Simulation summary

- K5TeSe2 (I4/m): HSE06+D3 volume of the conventional unit cell (Z = 4) 980.2 Å³, volume per atom 30.63 Å³
- orthorhombic PbSn₂HgSe₄ (Cmmm, no. 65): PET-MAD-S 1.6 (machine-learned potential) unit-cell volume (Z = 2) 429.8 Å³
- hexagonal Ta₂Nb₃C₂N₃ (P-6m2, no. 187): vdW-DF-cx unit cell volume (10 atoms) 109.8 Å³, volume per atom 10.98 Å³
- monoclinic Sr₂NiPoO₆ (P2₁/c, no. 14): r²SCAN+U cell volume V 264.6 Å³, number of atoms in the cell 20
- orthorhombic Ba₃Ca₄O₇ (Immm, no. 71): rigid-ion Morse (force field) volume of the unit cell (Z = 2) 465.1 Å³
- tetragonal Mg₄Sb₂S (I4/mmm, no. 139): r²SCAN+SOC conventional cell volume (Z = 2) 333.4 Å³
- orthorhombic ScZnGaAl (Pmmm, no. 47): DFT-r2SCAN unit-cell volume 66.26 Å³, number of formula units Z 1
- orthorhombic Y₃Rh₂Si₃ (Cmcm, no. 63): DFT-r2SCAN unit-cell volume (32 atoms) 611.8 Å³
- rhombohedral BePb₄S₅ (R-3m, no. 166): DFT-r2SCAN unit-cell volume (hexagonal axes, 30 atoms) 706.7 Å³
- orthorhombic Cs₂LiVS₄ (Fddd, no. 70): PET-OMat-S (machine-learned potential) volume of the conventional unit cell (Z = 8) 2065 Å³, volume per atom 32.27 Å³
- monoclinic Cs₂Sb₄S₇ (C2/c, no. 15): r²SCAN+rVV10 unit cell volume 1566 Å³, number of formula units Z 4, volume per atom 30.11 Å³
- cubic AlN (aluminum nitride) (Fm-3m, no. 225): DFT-PBEsol cell volume (8 atoms) 66.18 Å³
- rocksalt aluminum arsenide (Fm-3m, no. 225): DFT-PBEsol unit cell volume (Z = 4) 144.8 Å³
- ThSi2N2 (P-3m1): DFT-r2SCAN volume of the unit cell (5 atoms) 83.45 Å³
- rhombohedral RhTe₆Cl₃ (R-3c, no. 167): r²SCAN+rVV10 volume of the unit cell (hexagonal axes) 1741 Å³, number of formula units Z 6, volume per atom 29.02 Å³
- orthorhombic Ni₃Rh₃Al₂ (Pmmm, no. 47): DFT (LDA) cell volume V (Z = 1) 95.16 Å³
- orthorhombic CaRhNi (Imma, no. 74): PET-OMat-S (machine-learned potential) volume of the unit cell (Z = 4) 199.7 Å³
- tetragonal ordered Cd₀.₅Hg₀.₅Se (P4/mmm, no. 123): DFT-PBEsol unit-cell volume 90.16 Å³, number of atoms in the cell 4
- orthorhombic InAl₂NAs₂ (Imm2, no. 44): DFT-r2SCAN volume of the unit cell 235.7 Å³, number of atoms in the cell 12
- triclinic Hg₂ZnO₂(SeO₄) (P-1, no. 2): DFT-r2SCAN unit cell volume 284.4 Å³, number of atoms in the cell 20, volume per atom 14.22 Å³
- Ca2CdBr6 (R-3): rev-vdW-DF2 cell volume (hexagonal axes) 840.2 Å³, number of atoms in the cell 27
- Ga3As2Bi (I-4m2): PBE+D3(BJ) conventional cell volume 310.7 Å³, number of atoms in the cell 12
- rhombohedral CrV₃O₆ (R3m, no. 160): DFT-PBE volume of the unit cell (hexagonal axes) 562.4 Å³, number of atoms in the cell 30
- orthorhombic RbK₂PuO₅ (Immm, no. 71): DFT-r2SCAN unit-cell volume (Z = 2) 330.7 Å³
- Mg5Rh6Sn (Cmmm): DFT-r2SCAN unit cell volume (24 atoms) 360.0 Å³
- trigonal Hf₂Zr₃N₄ (P-3m1, no. 164): DFT-PBEsol cell volume 116.4 Å³, number of formula units Z 1
- rhombohedral Cu₂HgSe₃ (R3m, no. 160): r²SCAN+rVV10 unit cell volume (hexagonal axes) 407.9 Å³, number of atoms in the cell 18
- cubic YMnNi₄ (F-43m, no. 216): DFT-PBEsol volume of the conventional unit cell 318.1 Å³, number of atoms in the cell 24, volume per atom 13.25 Å³
- monoclinic AlNbO₄ (aluminium niobate) (P2/c, no. 13): DFT-HSE06 volume of the conventional unit cell 119.6 Å³, number of formula units Z 2
- monoclinic SrNi(PO₄)₂ (C2/m, no. 12): r²SCAN+U unit cell volume 285.1 Å³, number of atoms in the cell 24
- trigonal Na₄Ti₃V₂O₁₂ (P-3, no. 147): PBE+U cell volume V (Z = 1) 240.4 Å³
- cubic Li₂AuGa (F-43m, no. 216): SevenNet-0 (machine-learned potential) cell volume V 245.1 Å³, number of formula units Z 4